Computed values

| Compound | Symmetry | System | Method | Result |
|---|---|---|---|---|
| YPtCuSi2 (yttrium platinum copper silicide) | P4/nmm, no. 129 | - | r2SCAN | calculated Eg 0.00 eV |
| intermetallic Y4FeGa12 | Im-3m, no. 229 | - | r2SCAN | shortest Fe–Ga distance 2.48 Å; nearest-neighbour Ga–Ga distance 2.79 Å; shortest Y–Ga distance 3.02 Å |
| AgBiSbS4 | Imma, no. 74 | - | r²SCAN+rVV10 | average partial charge on silver by Bader partitioning 0.50 e; average partial charge on bismuth by Bader partitioning 1.37 e; average partial charge on antimony by Bader partitioning 1.42 e; average partial charge on sulfur by Bader partitioning -0.82 e |
| intermetallic TiNbCo | Cmcm, no. 63 | - | r2SCAN | saturation magnetization 0.23 T; spin polarization ratio at the Fermi level 16 % |
| Li2NiAlO4 (lithium nickel aluminum oxide) | P2/m, no. 10 | - | r²SCAN+U | (Vxx − Vyy)/Vzz at the Ni site 0.11; (Vxx − Vyy)/Vzz at the Al site 0.38 |
| Zn2Ga3AlO8 (zinc gallium aluminum oxide) | R-3m, no. 166 | -3% biaxial strain parallel to (0001) | r²SCAN+D4 | ε∞ (isotropic average) 3.638; zero-frequency electronic refractive index (directional average) 1.907; signed birefringence (nε − nω) 0.016 |
| CdAt2 | R-3m | sheet, 1 layer | LDA | cleaving energy 0.13 J/m2 |
| NbFeNiGa | I-4m2 | - | r²SCAN with spin–orbit coupling | orbital magnetic moment of iron with spins along c 0.028 μB; orbital magnetic moment of nickel with spins along c 0.015 μB; orbital moment of Ni for a-axis magnetisation 0.005 μB |
| SrSiAs2 | C2/c, no. 15 | - | r²SCAN+rVV10 | avg. Bader vol. (Sr) 20.2 Å3; avg. Bader vol. (Si) 12.9 Å3; avg. Bader vol. (As) 33.9 Å3 |
| Y5SnS5 (yttrium tin sulfide) | C2/m, no. 12 | - | r²SCAN+rVV10 | DOS at EF 0.19 per eV per atom |
| CsRbSrS2O8 | R3m, no. 160 | - | HISS | calculated minimum direct energy gap 8.592 eV |
| Bi3InTe6 (bismuth indium telluride) | Cmc21, no. 36 | (010) surface, 7.6 Å slab | HSE06 | surface energy σ 0.10 J/m2 |